Simulation summary

With r²SCAN+U, we obtain for trigonal CoO₆PdTi (P312) a magnetic moment of 0.00 μ_B/atom.

With r²SCAN+D3(BJ)-ATM, we obtain for tetragonal MgSe₅Zn₄ (I4̄) an atomic volume of 23.1 Å3/atom.